DFT results

We ran r2SCAN on cubic IrFe (space group Pm-3m, #221) and found that its cell volume V (2 atoms) is 26.70 Å³ and its volume per atom is 13.35 Å³.
We ran PET-MAD-S 1.6 (machine-learned potential) on monoclinic Cr4CP3 (space group C2, #5) and found that its cell volume V (32 atoms) is 358.7 Å³.
When rhombohedral PbGeSi3 (space group R3m, #160) is calculated with PET-OMat-S (machine-learned potential), the cell volume V (hexagonal axes, 30 atoms) is 746.2 Å³.
When cubic PbHf3B (space group Pm-3m, #221) is calculated with r2SCAN+rVV10, the cell volume V is 96.35 Å³, the number of atoms in the cell is 5 and the volume per atom is 19.27 Å³.
When Rb4Ce3ScTe8 (space group R-3m) is calculated with r2SCAN+rVV10, the cell volume V (hexagonal axes) is 1837 Å³ and the number of formula units Z is 3.
We ran BEEF-vdW on hexagonal W2Zr (space group P6_3/mmc, #194) and found that its cell volume V is 225.3 Å³ and its number of formula units Z is 4.
We ran LAK on YSc3O6 (space group R-3) and found that its cell volume V (hexagonal axes) is 405.6 Å³, its number of formula units Z is 3 and its volume per atom is 13.52 Å³.
When tetragonal NiCdCa2O6 (space group P4/mmm, #123) is calculated with PBEsol, the cell volume V (10 atoms) is 122.8 Å³.
When BaTa2Se2S4 (space group Cm) is calculated with HSE06, the cell volume V is 502.2 Å³ and the number of formula units Z is 2.
When triclinic BiTaO4 (bismuth tantalate) (space group P-1, #2) is calculated with HSE06, the cell volume V is 328.3 Å³, the number of atoms in the cell is 24 and the volume per atom is 13.68 Å³.
We ran r2SCAN on monoclinic Cd2LiAg2Au4 (space group Cm, #8) and found that its cell volume V is 316.7 Å³ and its number of atoms in the cell is 18.
We ran PBE on thoreaulite (Ta2SnO6) and found that its cell volume V is 482.8 Å³ and its number of atoms in the cell is 36.
When BaAs3 (space group C2/m) is calculated with r2SCAN, the cell volume V is 454.8 Å³, the number of formula units Z is 4 and the volume per atom is 28.42 Å³.
When monoclinic HfW3O8 (space group P2/m, #10) is calculated with PBE, the cell volume V (12 atoms) is 141.0 Å³ and the volume per atom is 11.75 Å³.
We ran PBEsol on hexagonal Fe3Al (triiron aluminide) (space group P6_3/mmc, #194) and found that its cell volume V (Z = 2) is 92.92 Å³ and its volume per atom is 11.62 Å³.
When rhombohedral PdCoF6 (space group R-3, #148) is calculated with r2SCAN+U, the cell volume V (hexagonal axes, 24 atoms) is 289.7 Å³.